Computed values

We ran DFT-PBEsol on Sc2TeS2 [Immm] (temperature: 300) and found that its κ_L along the c axis at room temperature from the phonon BTE with PBEsol is 3.05 W/(m K).